Calculated properties

MACE-MPA-0 (machine-learned potential) predicts that HfNb2Sn (space group P21/m) has a cell volume (Z = 2) of 162.7 Å³ and a volume per atom of 20.34 Å³.
r²SCAN+rVV10 predicts that GdRuO4 (space group C2/c) has a cell volume (24 atoms) of 291.6 Å³.
HSE06 hybrid DFT predicts that Ba3CdO4 (space group Cmmm) has a cell volume of 313.5 Å³, a number of atoms in the cell of 16 and a volume per atom of 19.59 Å³.
r2SCAN meta-GGA gives LiCu6Al (space group Amm2) a cell volume (Z = 2) of 189.8 Å³.
r2SCAN meta-GGA predicts that PbTe (space group P6_3/mmc) has a cell volume of 141.8 Å³ and a number of formula units Z of 2.
HSE06 hybrid DFT predicts that Zr2TiCo2Si3 (space group Cmc2_1) has a cell volume (32 atoms) of 467.8 Å³.
r2SCAN meta-GGA gives ordered In0.25Ga0.75N (space group P1) a cell volume (8 atoms) of 99.48 Å³.
MS1 predicts that Y4Si3Ge (space group Cm) has a cell volume of 352.3 Å³ and a number of formula units Z of 2.
PET-OMAD-S (machine-learned potential) gives ordered Ge0.5Si0.5O2 (space group P2_1/c) a cell volume of 103.3 Å³, a number of atoms in the cell of 12 and a volume per atom of 8.610 Å³.
r2SCAN meta-GGA gives KPF6 (space group R-3) a cell volume (hexagonal axes) of 310.3 Å³ and a number of formula units Z of 3.
r2SCAN meta-GGA predicts that Cu13Ge2 (space group P-1) has a cell volume (Z = 1) of 179.4 Å³.
HSE06 hybrid DFT predicts that Mo3CAs (space group Cmcm) has a cell volume (Z = 4) of 267.0 Å³.
DFT-LDA gives KCuC2 (space group P4_2/mmc) (remark: doubtful: it relaxed to a cell whose proportions differ from the given one's by over 8%) a cell volume of 164.1 Å³ and a number of atoms in the cell of 8.
Stillinger-Weber (force field) predicts that ZnSe (space group P42/mnm) has a cell volume (8 atoms) of 201.5 Å³.
DFT (PBEsol) predicts that CaHg2 (space group Imma) has a cell volume of 292.1 Å³ and a number of formula units Z of 4.
PET-OMat-S (machine-learned potential) gives FeCoB2 (space group Pmc2_1) a cell volume (Z = 2) of 62.72 Å³ and a volume per atom of 7.840 Å³.
HSEsol gives double perovskite Cs2NaBiF6 a cell volume of 756.8 Å³, a number of formula units Z of 4 and a volume per atom of 18.92 Å³.
optB88-vdW predicts that ScGaAs2 (space group R-3m) has a cell volume (hexagonal axes) of 246.1 Å³ and a number of formula units Z of 3.
DFT (PBEsol) gives RuNiMgGa (space group F-43m) a cell volume (16 atoms) of 210.1 Å³.
r2SCAN meta-GGA predicts that B2 ScAg has a cell volume (Z = 1) of 39.91 Å³ and a volume per atom of 19.96 Å³.
r²SCAN+U gives Cs2LiV3F12 (space group R-3) a cell volume (hexagonal axes, 54 atoms) of 834.3 Å³.
r2SCAN meta-GGA predicts that TiSi3O8 (space group P-4) has a cell volume of 201.8 Å³ and a number of formula units Z of 1.
r2SCAN meta-GGA predicts that KInCl3 (space group R3) has a cell volume (hexagonal axes) of 951.3 Å³, a number of atoms in the cell of 30 and a volume per atom of 31.71 Å³.
SevenNet-0 (machine-learned potential) gives Hf4CB (space group I4_1md) a cell volume (24 atoms) of 416.1 Å³ and a volume per atom of 17.34 Å³.